## Ca6In2N (Fm-3m, cubic)
r2SCAN results
enthalpy of formation: -0.6 eV atom⁻¹

## CaO2 (Pna2_1, orthorhombic)
r²SCAN shifted to the HSE06 gap results
E_onset (direct absorption, α = 1/μm): 5.89 eV
calculated onset–gap separation (E_onset − E_gap): 0.07 eV
E_onset (direct absorption, α = 10/μm): 6.12 eV
α at 589 nm (direct transitions only): 0.00 per μm
ideal PCE at 0.5 μm absorber thickness (direct transitions only): 0.0 %

## fergusonite SmNbO4
r2SCAN results
average volume per atom: 13 Å3/atom

## SrLaTe2 (R-3m, rhombohedral)
r²SCAN+rVV10 results
plasma frequency: 3.49 eV
Fermi-surface rms average of vF: 5.76 ×10⁵ m/s
product of resistivity and mean free path: 24.2 ×10⁻¹⁶ Ω m²
minimum unscreened plasma frequency: 3.11 eV
largest principal value of ωp: 3.66 eV
best-axis ρλ: 22.3 ×10⁻¹⁶ Ω m²

## tetragonal Sr2MgWO6, point defect H_i
r²SCAN with HSE06 band edges results
remark: further charges may be stable
transition level ε(+/0) measured from the VBM: 3.60 eV
transition level ε(+/0) measured down from the CBM: 0.86 eV

## Bi2S3 (R-3c)
r²SCAN with spin–orbit coupling results
spin-orbit-induced spin splitting in the valence band: 0.00 meV
valence-band spin-splitting constant: 0.00 eV Å
conduction-electron spin splitting: 0.00 meV
linear spin-splitting coefficient of the conduction band: 0.00 eV Å

## ordered SrIn0.5Ga1.5 (Fmmm, orthorhombic)
r2SCAN results
calculated energy band gap: 0.0 eV

## CrMoO4 (Cmmm)
r2SCAN results
bulk elastic modulus: 247 GPa

## NaAgF2 (P21/m)
HSE06 results
calculated smallest valence-to-conduction band gap at the same k-point: 3.196 eV

## Cs3MnO4 (Imm2, orthorhombic)
HSE06 results
calculated min. direct gap: 3.79 eV

## GaTaO4 (Cmmm)
r2SCAN results
CBM effective mass: 0.72 mₑ

## C14H19NO5 (P1)
r²SCAN+rVV10 shifted to the HSE06 gap results
E_onset (direct absorption, α = 1/μm): 4.63 eV
calculated onset–gap separation (E_onset − E_gap): 0.01 eV
E_onset (direct absorption, α = 10/μm): 4.63 eV
α at 589 nm (direct transitions only): 0.00 per μm
ideal PCE at 0.5 μm absorber thickness (direct transitions only): 0.0 %

## Bi10Se3 (R-3m, rhombohedral)
rev-vdW-DF2 results
average volume per atom: 33 Å3/atom

## ScAl2 (P6_3/mmc, hexagonal)
anisotropic Eliashberg theory in r²SCAN results
anisotropic Migdal–Eliashberg critical temperature Tc calculated with r²SCAN: 0.0 K
observed: ScAl2 (C15 (Cu2Mg type), Fd-3m): superconducting temperature = 1.02 K

## FrAg2CuSe2 (C2/m, monoclinic)
r²SCAN+rVV10 results
formation energy relative to the convex hull: 63 meV atom⁻¹
crystallographic density Dx: 5.74 g/cm^3
formation energy with SOC: -0.457 eV atom⁻¹

## chloromagnesite (MgCl2), at T = 300 K
r²SCAN+rVV10 results
100 × F_cubic/F_harmonic at classical thermal displacements: 20
percentage of the inverse lifetime of heat-carrying phonons due to four-phonon collisions: 8
percentage of lattice thermal conductivity from wave-like tunnelling: 1